{"formula": "UPu2S6", "sg": "Immm", "xc": "r²SCAN", "energy above hull [meV/atom]": 9, "cohesive energy [eV/atom]": 5.13, "states at Fermi level [per eV per atom]": 0.36, "unenhanced Sommerfeld coefficient [mJ/(mol K²)]": 7.65, "density [g/cm³]": 7.47, "formation energy with spin-orbit coupling [eV/atom]": -1.835}
{"formula": "CsV₂OS₂", "sg": "P4/mmm", "xc": "r²SCAN", "energy above hull [meV/atom]": 0.0, "cohesive energy [eV/atom]": 4.91, "states at Fermi level [per eV per atom]": 0.22, "unenhanced Sommerfeld coefficient [mJ/(mol K²)]": 3.18, "density [g/cm³]": 4.38}
{"formula": "amorphous Sn–Ga–O (25.2 at.% Sn, 9.8 at.% Ga and 65 at.% O)", "xc": "r2SCAN+rVV10", "remark": "a learned potential made the glass", "vibrational entropy at 300 K [k_B per atom]": 2.32, "zero-point energy [meV/atom]": 69.7}
{"formula": "LaMoAl₄", "sg": "Pmma", "case": "on the lattice of LaFeAl4", "xc": "PBEsol+DMFT", "electronic heat capacity coefficient γ [mJ/(mol K²)]": 13.482}
{"formula": "Ni3Ag", "sg": "Pmm2", "xc": "PBEsol+DMFT", "electronic heat capacity coefficient γ [mJ/(mol K²)]": 89.00}
{"formula": "Y₂CuAs₂", "sg": "P6₃/mmc", "xc": "r²SCAN", "energy above hull [meV/atom]": 106, "cohesive energy [eV/atom]": 4.92, "states at Fermi level [per eV per atom]": 0.32, "unenhanced Sommerfeld coefficient [mJ/(mol K²)]": 3.75, "density [g/cm³]": 6.19}
{"formula": "Ti₄N", "sg": "Pm3̄m", "xc": "PBEsol+DMFT", "electronic heat capacity coefficient γ [mJ/(mol K²)]": 14.255}
{"formula": "Hf₂TaC₂N", "sg": "P3̄m1", "xc": "PET-MAD, by thermodynamic integration", "melting point by a universal potential [K]": 3432, "heat of fusion by a universal potential [kJ/mol]": 464.4, "change of volume on melting by a universal potential [%]": 17.2}